At the r²SCAN level, Rh2SbTe (P-6m2) (remark: metallic, and in good metals electrons carry most of the heat) shows a bulk-to-shear modulus ratio of 2.83, a longitudinal acoustic velocity of 4.68 km s⁻¹, a transverse elastic wave velocity v_t of 2.29 km s⁻¹, an average speed of sound of 2.58 km s⁻¹, a Debye temperature θ_D of 285 K and a minimum lattice contribution to the thermal conductivity of 0.71 W/(m K). At the r²SCAN level, FePd2Pt (P4/mmm) (remark: metallic, and in good metals electrons carry most of the heat) shows a bulk-to-shear modulus ratio of 2.77, a longitudinal acoustic velocity of 4.79 km s⁻¹, a transverse elastic wave velocity v_t of 2.37 km s⁻¹, an average speed of sound of 2.66 km s⁻¹, a Debye temperature θ_D of 325 K and a minimum lattice contribution to the thermal conductivity of 0.89 W/(m K).